Calculated properties

Cs6At2Br3 [C2/m] by r²SCAN+rVV10 => interstitial electron count per f.u. 0.40
Fe₃Ga₂ [R3̄m, rhombohedral] by GGA-PBEsol => net magnetization 1.23 μ_B/atom
Ni₈Rh₃ [C2/m, monoclinic] by r²SCAN => maximum local magnetic moment 0.97 μ_B, net magnetization 0.84 T, absolute value of the spin polarization at EF 62 %, energy by which FM order is favored over the best competing order 81 meV per magnetic atom
La₂YSn [P4/mmm, tetragonal] by r²SCAN => heat of formation -0.52 eV/atom